r2SCAN predicts that ordered ScGa0.5Al1.5 in No. 69 has an abs. cross section per particle volume (small sphere in water, 400–700 nm) of 13 μm²/μm³ and an abs. cross section per particle volume (small sphere in water, 700–1350 nm) of 4.9 μm²/μm³.
r2SCAN predicts that ThGe in Fm-3m has a ρ_calc of 8.95 g/cc, an energy relative to competing phases of -153 meV atom⁻¹, an atomisation energy per atom of 5.82 eV atom⁻¹ and a DOS at E_F of 0.24 per eV per atom. In the lab, it shows a density of 9.17 g/cm³ (theoretical).
r2SCAN gives Sr4LaO(BO3)3 in No. 8 an isochoric specific heat capacity (298 K) of 0.469 J g⁻¹ K⁻¹.
r2SCAN gives the (10-1) face of Mg2RhSi2 in No. 12 a specific surface energy of 1.27 J/m².
r2SCAN+rVV10 predicts that C7H12N2O6 in No. 4 has an effective mass of electrons along the crystallographic a axis of 1.1 mₑ and a m_e* along b of 1.6 mₑ.
r2SCAN gives Ca2Zn3GaGe4 in No. 115 a formation energy from the elements of -0.34 eV atom⁻¹.
r2SCAN predicts that Ti3GeO8 in No. 10 has a ρ_calc of 4.70 g/cc, an energy relative to competing phases of 15 meV atom⁻¹ and an atomisation energy per atom of 6.32 eV atom⁻¹.
r2SCAN gives Sc3HfIr2 in Pmc21 a ρ × λ (worst axis) of 31.1 ×10⁻¹⁶ Ω m².